Simulation summary

1. Cs2NiH4 (I4/mmm), (100) surface, 12.2 Å film: MS0 (remark: doubtful: it includes the strain energy of another functional's geometry) surface energy 0.20 J/m2
2. cubic Zn2Ni3O8 (P4_332), (210) surface, spin polarisation off: r2SCAN+U surface energy 1.40 J/m2
3. HgTe (F-43m), (100) surface: r2SCAN+rVV10 surface energy 0.24 J/m2
4. Ca5Ge2N6 (C2/m), (131) surface: DFT (r2SCAN) surface energy 1.05 J/m2